crystal & space group & functional & remark & result \\
\hline
ZrAuZn & P63/mmc & r²SCAN & - & E_hull 0.0 meV/atom; cohesive energy (E_coh) 4.06 eV/atom; DOS at E_F 0.46 per eV per atom; γ_band 3.21 mJ/(mol K²); density 11.17 g/cm³; formation enthalpy with spin-orbit coupling -0.566 eV/atom \\
La3Ru2Zn9 & Immm & r²SCAN & - & E_hull 52 meV/atom; cohesive energy (E_coh) 2.99 eV/atom; DOS at E_F 0.61 per eV per atom; γ_band 20.0 mJ/(mol K²); density 7.61 g/cm³ \\
Nb6AuIn & Pm-3 & r²SCAN & - & E_hull 34 meV/atom; cohesive energy (E_coh) 5.63 eV/atom; DOS at E_F 1.50 per eV per atom; γ_band 28.32 mJ/(mol K²); density 9.93 g/cm³; formation enthalpy with spin-orbit coupling -0.100 eV/atom \\
ZnAl & Cm & r²SCAN & - & E_hull 37 meV/atom; cohesive energy (E_coh) 2.49 eV/atom; DOS at E_F 0.32 per eV per atom; γ_band 1.50 mJ/(mol K²); density 5.02 g/cm³ \\
TiVGeC & P-3m1 & r2SCAN+DMFT at 600 K with a fixed double counting & - & magnetic-ion contribution to the states at the poorer edge of the DMFT gap (0 if there is no gap or a wide band sets it) 0.00 %; electronic heat capacity coefficient by DMFT 3.76 mJ/(mol K²) \\
GaVO4 & C2/m & r²SCAN & - & phonon contribution to the entropy (T = 50 K) 4.8 J/(mol K); phonon contribution to the entropy (T = 100 K) 21.6 J/(mol K); phonon contribution to the entropy (T = 200 K) 65.4 J/(mol K); phonon contribution to the entropy (T = 298 K) 104.4 J/(mol K); phonon contribution to the entropy (T = 600 K) 190.8 J/(mol K); phonon contribution to the entropy (T = 1000 K) 262.8 J/(mol K) \\
CaNi5In7 & Imm2 & r²SCAN & - & E_hull 109 meV/atom; cohesive energy (E_coh) 3.44 eV/atom; DOS at E_F 0.59 per eV per atom; γ_band 18.1 mJ/(mol K²); density 8.25 g/cm³ \\
LuRhPo & F-43m & r²SCAN & - & E_hull 0.0 meV/atom; cohesive energy (E_coh) 4.93 eV/atom; DOS at E_F 0.05 per eV per atom; γ_band 0.36 mJ/(mol K²); density 11.48 g/cm³; formation enthalpy with spin-orbit coupling -0.856 eV/atom \\
CaRu2B2 & I4/mmm & r²SCAN & - & E_hull 0.0 meV/atom; cohesive energy (E_coh) 5.83 eV/atom; DOS at E_F 0.36 per eV per atom; γ_band 4.25 mJ/(mol K²); density 5.65 g/cm³ \\
BaSr2CaPt & P4/mmm & r²SCAN & - & E_hull 55 meV/atom; cohesive energy (E_coh) 3.12 eV/atom; DOS at E_F 0.67 per eV per atom; γ_band 7.85 mJ/(mol K²); density 4.25 g/cm³; formation enthalpy with spin-orbit coupling -0.413 eV/atom \\
K2CoSe2 & Ibam & r2SCAN+rVV10 & - & phonon contribution to the entropy (T = 50 K) 29.5 J/(mol K); phonon contribution to the entropy (T = 100 K) 81.0 J/(mol K); phonon contribution to the entropy (T = 200 K) 154.5 J/(mol K); phonon contribution to the entropy (T = 298 K) 201.5 J/(mol K); phonon contribution to the entropy (T = 600 K) 287.0 J/(mol K); phonon contribution to the entropy (T = 1000 K) 350.5 J/(mol K) \\
TiSi2C3 & P3m1 & r²SCAN & - & softest optical mode frequency at q = 0 (negative if unstable) 141.9 1/cm; average linear thermal expansion coefficient at 300 K 2.423 ppm/K; linear thermal expansivity normal to the c-axis at 300 K 2.335 ppm/K; α_c at 300 K 2.599 ppm/K; mode-averaged Grüneisen parameter at T = 300 K 0.660; isobaric heat capacity at 300 K 90.42 J/(mol K) \\
MgSn2 & R-3m & r²SCAN & - & softest optical mode frequency at q = 0 (negative if unstable) 133.9 1/cm; average linear thermal expansion coefficient at 300 K 16.68 ppm/K; mode-averaged Grüneisen parameter at T = 300 K 1.414; isobaric heat capacity at 300 K 74.52 J/(mol K); standard entropy at 298.15 K 130.23 J/(mol K) \\
La3SbI3 & I4132 & r2SCAN+rVV10 & - & E_hull 2 meV/atom; cohesive energy (E_coh) 4.38 eV/atom; DOS at E_F 0.58 per eV per atom; γ_band 9.59 mJ/(mol K²); density 5.76 g/cm³; formation enthalpy with spin-orbit coupling -1.534 eV/atom \\
Tb5CoSb2 & Pnma & r2SCAN+rVV10 & - & E_hull 0.0 meV/atom; DOS at E_F 0.40 per eV per atom; γ_band 7.60 mJ/(mol K²); density 8.74 g/cm³; net non-4f magnetic moment 0.00 μB per formula unit \\
amorphous CoSiB (atomic ratio Co:Si:B = 65:15:20) & - & r²SCAN & a learned potential made the glass & phonon entropy at 300 K 2.77 k_B per atom; ZPE 53.2 meV/atom \\